Simulation summary

DFT (r2SCAN) run on LiYb2InGe2 (Pnma) finished: unit cell volume = 517.4 Å³, number of formula units Z = 4, volume per atom = 21.56 Å³
r²SCAN+rVV10 run on CsAgZrTe3 (Cmcm) finished: unit cell volume (24 atoms) = 794.6 Å³
r²SCAN+D3(BJ) run on Nb2MoS6 (Cm) finished: unit cell volume (Z = 2) = 338.2 Å³
vdW-DF2 run on spinel Ni3S4 finished: unit cell volume = 936.9 Å³, number of formula units Z = 8
r²SCAN+rVV10 run on Fr2TeBr4Cl2 (I4/mmm) finished: unit cell volume = 635.0 Å³, number of formula units Z = 2
MACE-MPA-0 (machine-learned potential) run on GaAlP2 (R3m) finished: unit cell volume (hexagonal axes, 12 atoms) = 250.0 Å³
PET-OMat-S (machine-learned potential) run on LiFeN (P63mc) finished: unit cell volume = 64.30 Å³, number of formula units Z = 2, volume per atom = 10.72 Å³
PET-OMat-S (machine-learned potential) run on Mo6CaS8 (R-3) finished: unit cell volume (hexagonal axes) = 843.3 Å³, number of atoms in the cell = 45
DFT-PBEsol run on W2SeO5 (I4/mmm) finished: unit cell volume (16 atoms) = 249.9 Å³
BLYP run on InGaPAs (P2221) finished: unit cell volume = 214.3 Å³, number of formula units Z = 2, volume per atom = 26.79 Å³
PET-OMat-S (machine-learned potential) run on Sc2Cd2C (R-3m) finished: unit cell volume (hexagonal axes) = 293.0 Å³, number of atoms in the cell = 15
DFT (r2SCAN) run on Pb2ZrTiO6 (I4mm) finished: unit cell volume = 271.2 Å³, number of atoms in the cell = 20
GFN1-xTB (tight binding) run on Al2PAs (Cc) finished: unit cell volume (32 atoms) = 686.2 Å³
PET-OMAD-S (machine-learned potential) run on Ru2N (I41/amd) finished: unit cell volume = 132.4 Å³, number of formula units Z = 4
DFT-PBE run on Cd2AgBiO4 (Pmc21) finished: unit cell volume = 269.9 Å³, number of formula units Z = 2
PET-OMat-S (machine-learned potential) run on half-Heusler LuNiSb (F-43m) finished: unit cell volume = 244.8 Å³, number of formula units Z = 4
revPBE run on CsCl-type RhIn (Pm-3m) finished: unit cell volume = 35.08 Å³, number of atoms in the cell = 2
DFT-PBEsol run on PbTi2SnO6 (Fm-3m) finished: unit cell volume (40 atoms) = 478.8 Å³, volume per atom = 11.97 Å³
DFT-PBEsol run on AlH3 (R-3c) finished: unit cell volume (hexagonal axes) = 192.2 Å³, number of formula units Z = 6
DFT (r2SCAN) run on VRu2Si (Fm-3m) (remark: not the ground state) finished: unit cell volume = 206.0 Å³, number of atoms in the cell = 16
DFT (LDA) run on NaCl-type ZnS finished: unit cell volume = 122.5 Å³, number of formula units Z = 4
DFT (r2SCAN) run on BaCuScS3 (Cmcm) finished: unit cell volume = 513.4 Å³, number of formula units Z = 4
r²SCAN+rVV10 run on C22H28Cl6O2Sn2 (P-1) finished: unit cell volume (60 atoms) = 658.2 Å³
DFT (r2SCAN) run on VFe4Ga3 (Fmmm) finished: unit cell volume (Z = 4) = 397.8 Å³, volume per atom = 12.43 Å³
DFT (r2SCAN) run on Ta15W (Pm-3m) finished: unit cell volume = 286.2 Å³, number of atoms in the cell = 16
DFT (r2SCAN) run on Zr4Co2Ga5 (P2/m) finished: unit cell volume = 189.9 Å³, number of formula units Z = 1
PBE+U run on Ba3FeNb2O9 (C2/m) finished: unit cell volume = 430.2 Å³, number of atoms in the cell = 30, volume per atom = 14.34 Å³
DFT (r2SCAN) run on ThPdBeSi2 (I-4m2) finished: unit cell volume (10 atoms) = 167.6 Å³, volume per atom = 16.76 Å³
vdW-DF2 run on AlBNP (Pmc21) finished: unit cell volume (Z = 2) = 99.51 Å³, volume per atom = 12.44 Å³
DFT-PBEsol run on LaRh2B2N (I4/mmm) finished: unit cell volume = 148.0 Å³, number of formula units Z = 2
DFT-PBE run on In2PSb (P-4m2) finished: unit cell volume = 124.8 Å³, number of atoms in the cell = 4, volume per atom = 31.20 Å³
r²SCAN+D3(BJ) run on Ga4Se3S (Pm) finished: unit cell volume = 190.5 Å³, number of atoms in the cell = 8